| Crystal | Symmetry | Case | Theory | Surface energy [J/m²] |
|---|---|---|---|---|
| Zr4TiZn5 | P4/mmm | (110) surface, 9.2 Å film | DFT (r2SCAN) | 1.86 |